Simulation summary

At the WC level, ordered Rb0.5K0.5Se0.5S0.5 [P3m1, trigonal] shows a unit cell volume of 133.9 Å³, a number of atoms in the cell of 4 and a volume per atom of 33.48 Å³.
At the PBEsol level, tin dioxide (SnO2) [P3_221, trigonal] shows a unit cell volume (9 atoms) of 148.0 Å³.
According to PBE+D3(BJ), AlB7N8 [Imm2, orthorhombic] has a unit cell volume of 303.4 Å³ and a number of atoms in the cell of 32.
According to LDA, cobalt (Co) [I-43m, cubic] has a unit cell volume (58 atoms) of 591.9 Å³ and a volume per atom of 10.21 Å³.
According to PBEsol, Cs3Bi2Br9 [P-3m1] has a unit cell volume (14 atoms) of 532.6 Å³ and a volume per atom of 38.04 Å³.
At the r²SCAN level, BaCaZnS3 [Cmcm, orthorhombic] shows a unit cell volume of 590.9 Å³ and a number of formula units Z of 4.
At the r²SCAN level, Na2TiCrS4 [P2/m, monoclinic] shows a unit cell volume of 146.5 Å³, a number of formula units Z of 1 and a volume per atom of 18.31 Å³.
At the revPBE level, rutile magnesium fluoride [P4_2/mnm, tetragonal] shows a unit cell volume (6 atoms) of 70.92 Å³.
At the rigid-ion Morse (force field) level, barium stannate (BaSnO3) [Cmcm, orthorhombic] shows a unit cell volume of 288.6 Å³, a number of formula units Z of 4 and a volume per atom of 14.43 Å³.
At the r²SCAN level, TiNiZn [P6_3/mmc, hexagonal] shows a unit cell volume (12 atoms) of 157.9 Å³ and a volume per atom of 13.16 Å³.
According to PBE, Ba2ZrPbO6 [P4/mmm, tetragonal] has a unit cell volume of 156.1 Å³ and a number of atoms in the cell of 10.
According to PET-OMat-S (machine-learned potential), HfCr3C2N2 [C2/m] has a unit cell volume (Z = 2) of 152.5 Å³.